Compound  Symmetry  System  Method  Remark  Result
tetragonal Ta-Ni-Pb compound TaNi4Pb  P4/nmm  -  r²SCAN  -  crystal density 11.28 g/cm^3; ΔE vs. competing phases 36 meV/atom; atomisation energy per atom 5.09 eV per atom; D(E_F) 0.34 per eV per atom
rhombohedral MgAs2I2  R-3m  -  rev-vdW-DF2  -  formation energy from the elements -0.55 eV per atom
tetragonal Hf-Fe-Cu compound Hf2FeCu  P4/mmm  -  PBEsol  -  Θ_D (elastic) 275.2 K
orthorhombic BaVO3Cl  Pnma  at 300 K  r²SCAN  -  ω at 50% κ_ph accumulation (100 nm grains) 144 cm^-1; ω at 90% κ_ph accumulation (100 nm grains) 479 cm^-1
orthorhombic Ba-Au-Ga-Al compound BaAu3GaAl  Cmcm  -  r²SCAN  -  spectral width of the indefinite-permittivity range 0.00 eV; average interband ε₂ between 800 and 2500 nm 30
C14H8Br6  P-1  -  HSE06  -  theoretical direct band gap 3.26 eV; theoretical E_g (with SOC) 3.20 eV
tetragonal Ba5BiSbO2  P4/mmm  -  HSE06+SOC  -  thermopower S (undoped, a direction, 300 K) 400 uV/K; thermopower S (undoped, a direction, 600 K) 190 uV/K; thermopower S (undoped, a direction, 900 K) 103 uV/K; S_c (undoped, 300 K) -592 uV/K; S_c (undoped, 600 K) -281 uV/K; S_c (undoped, 900 K) -200 uV/K
Pna21 MgGeN2(100) on Pmc21 ScAlN2(110) [wurtzite (10-10)], fit 2  -  -  r2SCAN+rVV10 with HSE06 band edges  -  ΔE_v (MgGeN2 relative to ScAlN2) -0.0935 eV; ΔE_c (MgGeN2 relative to ScAlN2) -0.138 eV
thiospinel nickel cobalt sulphide  -  -  r2SCAN with the coupling to phonons  -  electronic heat capacity coefficient γ_el (r2SCAN functional) 10.37 mJ/(mol K²)
tetragonal strontium yttrium sulfide SrYS2  P4/mmm  -  r²SCAN  -  volume 23.8 Å³/atom
monoclinic silver(I) carbonate  -  -  PET-OMat-S+D3(BJ) (machine-learned potential)  without LO-TO splitting  highest-frequency Γ mode without LO–TO splitting 1482 cm^-1
TiVW  P4/nmm  -  r²SCAN  -  worst-axis ρ_0λ 33.9 ×10⁻¹⁶ Ω m²